{"formula": "Sc4AsTe3", "sg": "#65", "xc": "r²SCAN", "closest Sc–As contact distance [Å]": 2.66, "closest Sc–Te contact distance [Å]": 2.90}
{"formula": "strontium lanthanum aluminate", "sg": "#107", "xc": "r²SCAN", "E_hull [meV per atom]": 5, "cohesion energy [eV per atom]": 6.40, "ρ_calc [g/cm³]": 5.94, "lab value": "SrLaAlO4 (tetragonal, I4/mmm): density 5.93 g/cm³"}
{"formula": "TlKI2", "sg": "#166", "case": "4 GPa", "xc": "vdW-DF-cx", "directionally averaged hole effective mass (harmonic mean) [mₑ]": 0.608}
{"formula": "Ga4Co4Ca3", "sg": "#217", "xc": "r²SCAN", "absorption cross section per unit volume of a small sphere in water from 400 to 700 nm [μm²/μm³]": 18, "absorption cross section per unit volume of a small sphere in water from 700 to 1350 nm [μm²/μm³]": 5.4}
{"formula": "Ta2S", "sg": "P4/nmm", "xc": "r2SCAN+rVV10", "Ta 5d PDOS at EF (states/eV/Ta atom)": 0.79, "S 3p PDOS at EF (states/eV/S atom)": 0.11}
{"formula": "Pt3La2Si", "sg": "#25", "xc": "r²SCAN", "Fermi-level density of states g(EF) in the presence of SOC [per eV per atom]": 0.52, "E_coh (SOC) [eV per atom]": 5.81}
{"formula": "Al2PSb", "sg": "#160", "case": "biaxial ε∥ = -1.5%, (10-10) plane", "xc": "r²SCAN", "wavenumber of the lowest-lying optical phonon at the Brillouin zone centre (negative if imaginary) [cm^-1]": 76.79, "κl,avg (300 K) [W/m-K]": 39.63, "in-plane (⊥ c) lattice thermal conductivity at room temperature [W/m-K]": 43.33, "c-axis phonon thermal conductivity κph at room temperature [W/m-K]": 32.22, "direction-averaged lattice contribution to the thermal conductivity at room temperature with every element isotopically pure [W/m-K]": 40.59}
{"formula": "alpha-alumina", "sg": "#167", "case": "substitutional N on the O site paired with substitutional Mg on the Al site", "xc": "HSE06", "triple donor level (+3/+2) above Ev [eV]": 1.01, "triple donor level (+3/+2) below Ec [eV]": 7.10, "double donor level (+2/+1) above Ev [eV]": 1.51, "double donor level (+2/+1) below Ec [eV]": 6.59, "donor level (+1/0) above Ev [eV]": 1.61, "donor ionization energy (+1/0) [eV]": 6.49}